## Sr3Ga2Sn3 (space group Cmcm, No. 63)
r²SCAN results
energy above hull: 83 meV/atom
cohesive energy: 3.20 eV/atom
states at Fermi level: 0.27 per eV per atom
unenhanced Sommerfeld coefficient: 5.20 mJ/(mol K²)
density: 5.38 g/cm³
formation energy with spin-orbit coupling: -0.594 eV/atom

## La3SnO (space group Pm-3m, No. 221)
PET-OMAD-S (machine-learned potential) results
lowest optical phonon at the zone centre (negative if imaginary): 76.82 cm⁻¹
mean linear thermal expansion coefficient at 300 K: 12.44 10⁻⁶/K
mean Grüneisen parameter at 300 K: 1.619
heat capacity at constant pressure at 300 K: 121.25 J/(mol K)
entropy at 298.15 K: 223.00 J/(mol K)

## SrRuGe3 (space group P63/mmc, No. 194), (11-20) face, 6.1 Å film
PBEsol+DMFT results
electronic heat capacity coefficient γ: 3.830 mJ/(mol K²)

## CsAsOF4 (space group P21/c, No. 14)
r²SCAN results
isochoric heat capacity (50 K): 44.1 J/(mol K)
isochoric heat capacity (100 K): 71.4 J/(mol K)
isochoric heat capacity (200 K): 112.7 J/(mol K)
isochoric heat capacity (298 K): 137.2 J/(mol K)
isochoric heat capacity (600 K): 163.1 J/(mol K)
isochoric heat capacity (1000 K): 170.1 J/(mol K)

## Ir2CuAl (space group P4/mmm, No. 123)
PBEsol+DMFT results
electronic heat capacity coefficient γ: 9.584 mJ/(mol K²)

## K4CaNp3O12 (space group Im-3m)
r²SCAN results
vibrational entropy (50 K): 46 J/(mol K)
vibrational entropy (100 K): 162 J/(mol K)
vibrational entropy (200 K): 374 J/(mol K)
vibrational entropy (298 K): 532 J/(mol K)
vibrational entropy (600 K): 850 J/(mol K)
vibrational entropy (1000 K): 1098 J/(mol K)

## CaFe6Ge6 (space group P6/mmm, No. 191)
r²SCAN results
energy above hull: 26 meV/atom
cohesive energy: 4.25 eV/atom
states at Fermi level: 0.26 per eV per atom
unenhanced Sommerfeld coefficient: 8.1 mJ/(mol K²)
density: 7.27 g/cm³

## Ti2S3 (titanium(III) sulfide) (space group P-31c, No. 163)
r²SCAN results
energy above hull: 18 meV/atom
cohesive energy: 5.27 eV/atom
states at Fermi level: 0.60 per eV per atom
unenhanced Sommerfeld coefficient: 7.05 mJ/(mol K²)
density: 3.60 g/cm³
measured: Ti2S3 (cubic, Fd-3m): density = 3.584 g/cm³

## Pr3Si2O8Cl (space group C2/c, No. 15)
r²SCAN results
vibrational entropy (50 K): 24 J/(mol K)
vibrational entropy (100 K): 81 J/(mol K)
vibrational entropy (200 K): 195 J/(mol K)
vibrational entropy (298 K): 287 J/(mol K)
vibrational entropy (600 K): 489 J/(mol K)
vibrational entropy (1000 K): 655 J/(mol K)

## V2SiC (space group P63/mmc, No. 194)
PBEsol+DMFT at 600 K with a fixed double counting results
magnetic ions' share of the states at the poorer edge of the gap by DMFT, taken as 0 if there is no gap or a wide band sets it: 0.00 %
electronic heat capacity coefficient by DMFT: 6.48 mJ/(mol K²)

## SnIrSe3 (space group P21/m, No. 11)
r2SCAN+rVV10 results
energy above hull: 101 meV/atom
cohesive energy: 4.20 eV/atom
states at Fermi level: 0.34 per eV per atom
unenhanced Sommerfeld coefficient: 4.05 mJ/(mol K²)
density: 7.92 g/cm³
formation energy with spin-orbit coupling: -0.363 eV/atom

## Ni6AlGaSi4 (space group P6/mmm, No. 191)
PBEsol+DMFT results
electronic heat capacity coefficient γ: 8.65 mJ/(mol K²)